Simulation summary

beta-Ga₂O₃ by r2SCAN, harmonic, at constant volume -> harmonic heat capacity at 298 K by r2SCAN 91.0 J/(mol K); vs observed: heat capacity = 92.05 J/(mol K) (β, 300.79 K, corrected for impurities)